When the point defect $\mathrm{V_{Rh}}^{0}$ in Cr$_2$RhN (P$\bar{6}$m2) (36-site supercell, all Δμ = 0 relative to the elemental phases) is calculated with r²SCAN, the formation enthalpy is 3.19 eV. We ran r2SCAN+rVV10 with HSE06 band edges on a tetragonal YSi$_2$(001) contact to AgCuS(010) (remark: this method failed a lab check: a barrier's change between two metals on one substrate) and found that its electron Schottky barrier is 0.50 eV and its hole Schottky barrier is 0.63 eV. We ran DD-r2SCANH with spin-orbit coupling on Pb3W2O9 (R-3m) and found that its calculated band-gap energy is 3.90 eV. We ran PBEsol+SOC on the point defect $\mathrm{Mn_{Ga}}$ in zinc-blende GaN (site fraction 1/16) and found that its cell spin magnetic moment is 3.999 μ_B, its maximum site-projected spin moment is 3.479 μ_B and its largest single-atom μ$_{orb}$ (magnitude) is 0.078 μ_B. When Ba2Pt3 (P-3m1) (spin-orbit: if heavy) is calculated with the bands' velocities (r2SCAN, with PBEsol's spin-orbit correction), the bare plasma frequency from the r2SCAN functional, after any correction for spin-orbit effects is 3.05 eV. When CaGeTe$_2$ (Pm) is calculated with r2SCAN+rVV10, the 4s-projected electron count per Ge site in the occupied bands is 1.9, the occupied Ge 4s band center relative to the valence band maximum is -7.13 eV, the 4p-projected electron count per Ge site in the occupied bands is 2.2, the 5s-projected electron count per Te site in the occupied bands is 1.8, the occupied Te 5s band center relative to the valence band maximum is -10.89 eV and the 5p-projected electron count per Te site in the occupied bands is 4.8. We ran GGA-PBEsol on Pb3SnMgTe5 (R3m) and found that its mean atomic volume is 31.5 Å^3/atom. We ran r²SCAN on Pr$_2$ThS$_5$ (Pnma) and found that its elastic tensor component C$_{11}$ is 106 GPa, its elastic tensor component C$_{12}$ is 52.7 GPa, its elastic tensor component C$_{13}$ is 46.8 GPa, its elastic tensor component C$_{22}$ is 149 GPa, its elastic tensor component C$_{23}$ is 51.8 GPa and its elastic tensor component C$_{33}$ is 126 GPa.